Sc5Ge3 [P63/mcm]
functional: r2SCAN+rVV10
unit cell volume (16 atoms): 319.0 Å³

manganese fluoride (Mn3F8) [C2/m, no. 12]
functional: r2SCAN+U+rVV10
unit cell volume (22 atoms): 289.5 Å³